Calculated properties

At the r2SCAN+rVV10 level, NbSeSCl2 (Cm) shows a volume of the unit cell (Z = 4) of 449.8 Å³ and a volume per atom of 22.49 Å³.
According to PET-MAD-S 1.6 (machine-learned potential), In2GaP2As (Imm2) has a conventional cell volume of 296.3 Å³, a number of formula units Z of 2 and a volume per atom of 24.69 Å³.
At the DFT-r2SCAN level, MgZn2-type Mo2Ni3Si shows a unit cell volume of 144.2 Å³, a number of atoms in the cell of 12 and a volume per atom of 12.02 Å³.
According to DFT-r2SCAN, NaCdF3 (No. 161) has a cell volume V (hexagonal axes, Z = 6) of 426.0 Å³.
According to DFT (LDA), CeRu2Si2 (I4/mmm) has a unit cell volume (10 atoms) of 163.2 Å³.
At the DFT (LDA) level, rock-salt yttrium(III) nitride (No. 225) shows a cell volume V (8 atoms) of 111.7 Å³ and a volume per atom of 13.96 Å³.
At the PBEsol0+SOC level, AlTaO4 (I41md) shows a unit cell volume of 242.3 Å³ and a number of formula units Z of 4.
According to DFT-r2SCAN, CrBi4Te7 (C2/m) has a unit cell volume of 821.3 Å³, a number of formula units Z of 2 and a volume per atom of 34.22 Å³.
At the DFT-r2SCAN level, Sm2Bi2Ti3O12 (No. 139) shows a cell volume V (Z = 2) of 470.1 Å³.
At the DFT-PBEsol level, L12 TaRh3 (No. 221) shows a unit cell volume of 56.90 Å³, a number of formula units Z of 1 and a volume per atom of 14.22 Å³.
At the DFT-r2SCAN level, cubic sodium tungsten bronze Na3W4O12 (No. 204) shows a conventional cell volume (38 atoms) of 451.4 Å³ and a volume per atom of 11.88 Å³.
At the SCAN level, RbMgAgTe2 (No. 119) shows a unit cell volume of 317.2 Å³ and a number of atoms in the cell of 10.